* SmH2 in Fm-3m: r²SCAN (remark: metallic, and in good metals electrons carry most of the heat) Pugh's ratio B/G 1.59, P-wave velocity V_P 4.74 km/s, v_t 2.77 km/s, Debye-averaged speed of sound 3.07 km/s, T_Debye 390 K, minimum lattice thermal conductivity κ_min 1.0 W m⁻¹ K⁻¹